* SnPdNiLaSb (P4/nmm): r2SCAN N_5d(E_F) of La in states/(eV·La atom) 0.50, N_4f(E_F) of La in states/(eV·La atom) 0.091, N_3d(E_F) of Ni in states/(eV·Ni atom) 0.53, N_4d(E_F) of Pd in states/(eV·Pd atom) 0.17, N_5s(E_F) of Sn in states/(eV·Sn atom) 0.057, N_5p(E_F) of Sn in states/(eV·Sn atom) 0.28
* Ni2Cu2AuZn2 intermetallic (C2/m): r2SCAN imaginary dielectric function ε_2 (interband only) at 3 eV 9.5, imaginary dielectric function ε_2 (interband only) at 5 eV 6.5
* BaAg2SiS4 (I222): r2SCAN Ag 4d orbital occupancy per atom 9.8, silver 4d band centre (filled states only, valence band top at zero) -4.04 eV, Ba 5p orbital occupancy per atom 6.0, barium 5p band centre (filled states only, valence band top at zero) -13.41 eV, Si 3p orbital occupancy per atom 2.2, S 3p orbital occupancy per atom 4.9
* ZrPd (Cmcm): r2SCAN maximum ρλ over the transport axes 21.7 ×10⁻¹⁶ Ω m²
* Fe2Ni9Zn intermetallic (P4/mmm): r2SCAN + SOC E_MCA -0.022 meV per magnetic atom, magnetization due to electron spin 1.05 T
* Sc2AsO2 (I4/mmm): mBEEF (remark: doubtful: it includes the strain energy of another functional's geometry) formation energy per atom -2.73 eV atom⁻¹
* silicon ditelluride (I-42d): r2SCAN+rVV10 C11 40.0 GPa, C12 -0.7 GPa, C13 20.8 GPa, C33 30.6 GPa, C44 24.1 GPa, C66 8.2 GPa
* TlAg2RhBr6 (thallium silver rhodium bromide) (R-3): r2SCAN+rVV10 zz component of the Tl electric-field-gradient tensor in its principal axis system -9.47 ×10²¹ V/m², asymmetry parameter of the electric field gradient at Tl 0.00, zz component of the Ag electric-field-gradient tensor in its principal axis system 3.19 ×10²¹ V/m², asymmetry parameter of the electric field gradient at Ag 0.00, zz component of the Rh electric-field-gradient tensor in its principal axis system 0.37 ×10²¹ V/m², asymmetry parameter of the electric field gradient at Rh 0.00
* Hg4Cd2STe5 (P3m1): SOGGA (remark: without LO-TO splitting) maximum zone-center phonon frequency (no LO-TO splitting) 264 1/cm
* IrPdPt2 intermetallic (P4/mmm): r2SCAN + SOC magnetocrystalline anisotropy K -2.68 MJ/m³, E_MCA -0.50 meV per magnetic atom, magnetization due to electron spin 0.21 T
* PuPt4Au intermetallic (F-43m): r2SCAN formation energy per atom -0.69 eV atom⁻¹
* Zr2Sc2SbAs (I4mm): r2SCAN zz component of the Zr electric-field-gradient tensor in its principal axis system -2.91 ×10²¹ V/m², asymmetry parameter of the electric field gradient at Zr 0.09, magnitude of C_Q(Zr) 12.4 MHz, highest Zr NQR frequency 3.70 MHz, zz component of the Sb electric-field-gradient tensor in its principal axis system 1.92 ×10²¹ V/m², asymmetry parameter of the electric field gradient at Sb 0.00